Pd2AgAs (space group Fm-3m) by GAM -> C44 42.49 GPa, polycrystalline Poisson's ratio ν (Hill average) 0.375, isotropic aggregate VP 3.757 km/s, vt (polycrystal) 1.681 km/s, Debye temperature from elastic constants 221.1 K
Na2U2HfSe6 (space group C2/m) by r²SCAN+rVV10 -> U-6d N(EF) per eV per U atom 0.026, U-5f N(EF) per eV per U atom 0.32, Hf-5d N(EF) per eV per Hf atom 0.031, Se-4p N(EF) per eV per Se atom 0.016
CaCu (space group Cmcm) by r²SCAN -> imaginary part of the interband dielectric function at 0.5 eV 39, imaginary part of the interband dielectric function at 0.75 eV 41, imaginary part of the interband dielectric function at 1 eV 27, imaginary part of the interband dielectric function at 1.25 eV 15, imaginary part of the interband dielectric function at 1.5 eV 13, imaginary part of the interband dielectric function at 2 eV 12
CaPtCuAl5 (space group Imm2) by r²SCAN -> volume-normalised absorption cross-section of a small spherical particle in water over 400–700 nm 12 μm²/μm³, volume-normalised absorption cross-section of a small spherical particle in water over 700–1350 nm 5.1 μm²/μm³
BaGa2Ge2O8 (space group C2/c) by r²SCAN -> high-frequency dielectric constant 2.89, ionic dielectric constant 5.34, index of refraction (n) 1.70, optical anisotropy Δn 0.020, R (below Eg) 0.067, electronic polarisability 19.0 Å³ per formula unit
Ta2NiPt (space group P4mm) by r²SCAN -> formation energy per atom -0.47 eV per atom
Pt2PdIn (space group P4/mmm) by r²SCAN -> magnitude of CQ(In) 27.5 MHz, max. NQR freq. (In) 4.58 MHz
Ba2Cu3Si5 (space group Ibam) by r²SCAN -> volume 19.0 A^3/atom
2H-WS2 (space group P63/mmc), O on S's site next to a vacancy of W by r²SCAN (remark: O_S–v_W(-3) may not be converged; v_W(-3) may not be converged) -> pairing energy for (O_{S}–V_{W})^3- formed from O_{S}^0 + V_{W}^3- (positive if bound) 0.45 eV
BaRu2O6 (space group P-31m) by r²SCAN -> electron effective mass in the ab plane 19 m₀, me* along c 3.7 m₀
Hf2CrN3(001) surface (space group Immm), 13.8 Å thick layer by r²SCAN -> magnetic moment per atom 0.52 μB per atom
Zr2GaC MAX phase by r²SCAN -> average Bader volume of Zr 14.0 Å3, average Bader volume of Ga 25.3 Å3, average Bader volume of C 14.7 Å3
Mg2GeSiN4 (space group Pmn21), C at the N position, site multiplicity 4, Wyckoff letter b, coordinates 0.24, 0.81, 0.09 by r²SCAN with HSE06 band edges (remark: further charges may be stable) -> unpaired-spin count for q = 0 1, unpaired-spin count for q = -1 0.00
CrTiVS4 (space group Cm) by r²SCAN -> elastic stiffness constant C46 7.6 GPa
L12 Ag3In(111) surface, 4.8 Å thick layer by BEEF-vdW -> surface energy σ 0.53 J/m^2
ScIr2Al (space group P4/mmm) by r²SCAN -> imaginary part of the interband dielectric function at 0.5 eV 25, imaginary part of the interband dielectric function at 0.75 eV 32, imaginary part of the interband dielectric function at 1 eV 40, imaginary part of the interband dielectric function at 1.25 eV 28, imaginary part of the interband dielectric function at 1.5 eV 24, imaginary part of the interband dielectric function at 2 eV 23
chalcopyrite ZnSiP2 (space group I-42d) by B3LYP -> theoretical direct band gap 2.68 eV [experiment: smallest direct gap 2.96 eV (300 K, electroreflectance)]
Rb3Bi3US8 (space group R-3m) by r²SCAN+rVV10 -> conduction-band effective mass 7.70 m₀
α-Al2O3 (space group R-3c), defect pair of Ga at the Al position and Zr at the Al position by HSE06 -> (-/+) level relative to the valence band maximum 6.07 eV, (-/+) level's depth below the conduction band minimum 2.03 eV
NaBa3IrO6 (space group R-3c) by r²SCAN -> ⟨q_Bader⟩(Na) 0.86 e, ⟨q_Bader⟩(Ba) 1.55 e, ⟨q_Bader⟩(Ir) 1.92 e, ⟨q_Bader⟩(O) -1.24 e
L12 Mn3Rh (space group Pm-3m) by r²SCAN -> imaginary part of the interband dielectric function at 3 eV 16, imaginary part of the interband dielectric function at 5 eV 8.9
ScCo6P4 (space group P-6m2) by r²SCAN -> electric field gradient (EFG) Vzz at scandium nuclei -2.10 ×10²¹ V/m², scandium electric field gradient (EFG) asymmetry parameter 0.00, magnitude of CQ(Sc) 11.2 MHz, max. NQR freq. (Sc) 2.39 MHz
AgZnAlTe3 (space group P1) by HSE06 (remark: doubtful) -> harmonic mean of the directional hole effective masses 0.619 m₀
Y2Pt2Sn (space group Cmmm) by r²SCAN -> CIE L* 76, CIE 1976 a* coordinate -3, CIELAB yellow-blue coordinate b* 3, C*ab 5
Ag3Bi3SnSe8 (space group R-3m) by HSE06 + spin-orbit coupling -> relaxation-time-normalized electrical conductivity of the undoped crystal at 300 K 0.00051 ×10¹⁸ per Ω m s, relaxation-time-normalized electrical conductivity of the undoped crystal at 600 K 0.12 ×10¹⁸ per Ω m s, relaxation-time-normalized electrical conductivity of the undoped crystal at 900 K 0.96 ×10¹⁸ per Ω m s
Fe5Al3 (space group Im-3m) by OFR2 -> volume 11.1 A^3/atom
Sc3TiSn2C2 (space group P3m1) by r²SCAN -> volume 17.3 A^3/atom
RbLiCuP (space group P21/m) by mBJ -> conduction-band effective mass 0.42 m₀
TaV2N (space group C2/m) by r²SCAN -> imaginary part of the interband dielectric function at 3 eV 19, imaginary part of the interband dielectric function at 5 eV 13
BiCuPtS3 (space group P212121) by r²SCAN shifted to the HSE06 gap + spin-orbit coupling -> theoretical onset energy in excess of the band gap Eg 0.07 eV, E_onset (direct absorption, α = 10/μm) 1.41 eV, optical absorption coefficient for vertical transitions at a wavelength of 589 nm 38 per μm, theoretical maximum power conversion efficiency of a 0.5 μm thick solar cell from direct absorption 30.5 %
Li4Ca(BO3)2 (space group Pnnm), Ca on Li's site, site 4g at 0.17 0.45 0 by DD-RSH-CAM -> (0/+) level relative to the valence band maximum 7.76 eV, (0/+) level's depth below the conduction band minimum 1.51 eV, (-/0) level relative to the valence band maximum 7.89 eV, (-/0) level's depth below the conduction band minimum 1.38 eV
film of Mg2Ge (110) (Fm-3m) on Zn2SnO4 (100) (Imma) [spinel (110)] by r²SCAN+rVV10 -> interfacial work of separation 2.13 J/m^2, d_min (film–substrate) 1.98 Å, interface dipole Δ -0.894 eV